First-principles data

TiGaSbO₆ (space group P4₂nm, #102), conduction electrons by HSE06+SOC → (S²σ/τ)_max at T = 600 K 16 ×10¹⁰ W/(m K² s), (S²σ/τ)_max at T = 900 K 28 ×10¹⁰ W/(m K² s)